| Compound | Space group | experiment | Functional | E_hull [meV/atom] | E_coh per atom [eV/atom] | Crystallographic density Dx [g/cm3] |
|---|---|---|---|---|---|---|
| BeSO4·4H2O | I-4c2 | density = 1.713 g/cm³ (tetragonal) | r²SCAN+rVV10 | 0.0 | 4.10 | 1.76 |